Crystal & Space group & Case & Theory & Longest Pt–X distance (X = first-shell neighbor) [angstrom] & Strain perpendicular to the (010) plane [%] \\
\hline
MoPt & Pmma, no. 51 & (010)-plane biaxial strain: +2.25% & DFT (PBEsol) & 2.850 & -1.132 \\